Computed values

Ag4Bi2Sb2TeSe7 (P1), middle pair
functional: TPSSh
remark: doubtful: it includes the strain energy of another functional's geometry
pair association energy (negative favors association): 0.016 eV

V3AgCu (I4mm, #107)
functional: DFT (PBEsol)
formation energy from the elements: 0.1 eV/atom

La4RhLi3 (Pmm2, #25)
functional: r2SCAN meta-GGA
compression modulus: 24 GPa

CrVO4-type indium orthovanadate, neutral missing indium atom (Va_{In}), In-rich limit
functional: r2SCAN meta-GGA
unrelaxed E_form: 11.35 eV
change in net magnetic moment: 1 Bohr magnetons

ordered In0.5Ga0.5AlO3 (C2/c, #15)
functional: r2SCAN meta-GGA
computed direct band gap: 2.48 eV

NiGaSn2O6 (R3, #146)
functional: r2SCAN meta-GGA
atomic volume: 11 Å³/atom

CdS (000-1) covered by Yb
functional: r2SCAN with HSE06 band edges
remark: this method failed a lab check: a barrier's change between two contacts on one III–V crystal; this method failed a lab check: a barrier's change between two nitrides or other such compounds on Si or Ge
electron injection barrier: 0.126 eV
hole injection barrier: 2.04 eV

ordered Mg0.25Cd0.5Hg0.25Te (P-42m, #111), pressure: 4 GPa
functional: HISS
computed energy band gap: 2.0 eV